Computed values

MS0 gives TiNbNi2Zn2 [P-3m1] a unit cell volume (Z = 1) of 79.40 Å³. r²SCAN+rVV10 gives Na3WSb3Te2O18 [P3, #143] a conventional cell volume of 324.3 Å³ and a number of atoms in the cell of 27. PET-OMat-S (machine-learned potential) gives Sr3Ca5N4Se [Cm, #8] a unit cell volume of 639.9 Å³, a number of atoms in the cell of 26 and a volume per atom of 24.61 Å³. r2SCAN gives LuCu3Al2 [Cmmm, #65] a volume of the conventional unit cell of 182.4 Å³ and a number of atoms in the cell of 12. MACE-MPA-0 (machine-learned potential) gives Ga7Te10 [R32, #155] a cell volume V (hexagonal axes) of 3421 Å³ and a number of atoms in the cell of 102. MS2 predicts that Tl2S [R3] has a unit-cell volume (hexagonal axes) of 2330 Å³ and a number of atoms in the cell of 81. revPBE gives K2BiPb3 [R-3m, #166] a conventional cell volume (hexagonal axes, Z = 3) of 695.6 Å³ and a volume per atom of 38.65 Å³. r2SCAN predicts that Na2BeSiO4 [I-4] has a volume of the unit cell of 168.0 Å³, a number of atoms in the cell of 16 and a volume per atom of 10.50 Å³.